{"formula": "GeSe₂", "sg": "Fdd2", "xc": "r²SCAN", "electronic permittivity by r2SCAN": 6.11}
{"formula": "MgIn3SnP5", "sg": "P21", "xc": "r²SCAN", "electronic permittivity by r2SCAN": 8.73}
{"formula": "ZnH8C6O4", "sg": "P-1", "xc": "r²SCAN", "electronic permittivity by r2SCAN": 2.54}
{"formula": "Na₂(N₃)Cl", "sg": "R-3m", "xc": "r²SCAN", "electronic permittivity by r2SCAN": 2.34}
{"formula": "NaMoO2(BrO4)", "sg": "P21212", "xc": "r²SCAN", "electronic permittivity by r2SCAN": 4.27}
{"formula": "Sn₃MoTe₃O₂F₁₆", "sg": "C2", "xc": "r²SCAN", "electronic permittivity by r2SCAN": 3.24}
{"formula": "Bi₂Ge₃O₉", "sg": "P6₃/m", "xc": "r²SCAN", "electronic permittivity by r2SCAN": 3.73}
{"formula": "Ba₃Si₄P₆", "sg": "P2₁/m", "xc": "r²SCAN", "electronic permittivity by r2SCAN": 8.69}